Calculated properties

Calculations on hexagonal RbScTe2 in P63/mmc, #194 with LDA yield a conventional cell volume of 250.5 Å³, a number of atoms in the cell of 8 and a volume per atom of 31.32 Å³. Calculations on trigonal Ag2TeI6 in P-31m, #162 with r²SCAN+D3(BJ) yield a cell volume V of 326.2 Å³ and a number of formula units Z of 1. Calculations on hexagonal MgCN2 in P63/mmc, #194 with PET-OMAD-S (machine-learned potential) yield a unit cell volume of 86.72 Å³ and a number of formula units Z of 2. With HSE06+D3, we obtain for monoclinic KYbW2O8 a volume of the conventional unit cell (48 atoms) of 605.3 Å³ and a volume per atom of 12.61 Å³. Calculations on cubic Cs2AgPbCl6 in Fm-3m, #225 with HSE06 yield a unit cell volume (40 atoms) of 1252 Å³ and a volume per atom of 31.29 Å³. Calculations on L11 PtCu with r²SCAN yield a volume of the unit cell (hexagonal axes) of 81.86 Å³, a number of atoms in the cell of 6 and a volume per atom of 13.64 Å³. With MACE-MPA-0 (machine-learned potential), we obtain for monoclinic Sb2GeTe4 in C2/m, #12 a unit cell volume (Z = 2) of 459.5 Å³. With SevenNet-l3i5 (machine-learned potential), we obtain for MoNbVSi6 in P2 a volume of the conventional unit cell (9 atoms) of 123.7 Å³. With SG4, we obtain for trigonal BaSrZn2Sn2 in P-3m1, #164 a volume of the conventional unit cell of 172.0 Å³ and a number of atoms in the cell of 6. Calculations on tetragonal Ga2TeS2 in I41md, #109 with HSEsol yield a unit cell volume of 504.4 Å³ and a number of atoms in the cell of 20. With r²SCAN, we obtain for orthorhombic perovskite CaCoO3 in Pnma, #62 a unit-cell volume of 211.4 Å³ and a number of formula units Z of 4. With PET-OMat-S (machine-learned potential), we obtain for half-Heusler MnCoTe a cell volume (Z = 4) of 203.0 Å³. Calculations on trigonal ZnSiCS in P3m1, #156 with PBEsol yield a cell volume of 55.33 Å³, a number of formula units Z of 1 and a volume per atom of 13.83 Å³. Calculations on trigonal LaAgCdSb2 in P3m1, #156 with PBEsol yield a volume of the conventional unit cell of 137.4 Å³ and a number of formula units Z of 1. Calculations on VWMnCo9 in R3m with r²SCAN yield a volume of the conventional unit cell (hexagonal axes) of 409.7 Å³ and a number of formula units Z of 3. With r²SCAN, we obtain for tetragonal NaLaS4 in P4/nbm, #125 a volume of the conventional unit cell (12 atoms) of 272.0 Å³ and a volume per atom of 22.67 Å³. With PBEsol, we obtain for rhombohedral Ta3WGe3 in R3m, #160 a cell volume V (hexagonal axes, 21 atoms) of 345.1 Å³ and a volume per atom of 16.43 Å³. With TM, we obtain for LuPo in Fm-3m a unit cell volume of 232.1 Å³ and a number of atoms in the cell of 8. With PBE, we obtain for rock-salt LaSb a volume of the conventional unit cell of 282.2 Å³, a number of atoms in the cell of 8 and a volume per atom of 35.27 Å³. Calculations on tetragonal Zr4TiZn5 in P4/mmm, #123 with PBEsol yield a cell volume V of 172.5 Å³, a number of formula units Z of 1 and a volume per atom of 17.25 Å³. With SevenNet-l3i5 (machine-learned potential), we obtain for hexagonal ReSeO6 in P6/mmm, #191 a cell volume V of 340.3 Å³, a number of atoms in the cell of 24 and a volume per atom of 14.18 Å³. With r²SCAN, we obtain for rhombohedral KOsF6 in R-3m, #166 a cell volume (hexagonal axes) of 359.2 Å³ and a number of formula units Z of 3. Calculations on hexagonal InBN2 in P-6m2, #187 with r²SCAN+rVV10 yield a unit-cell volume of 56.49 Å³ and a number of atoms in the cell of 4. Calculations on hexagonal Sc2AsTe in P63/mmc, #194 with r²SCAN yield a unit cell volume (8 atoms) of 182.6 Å³.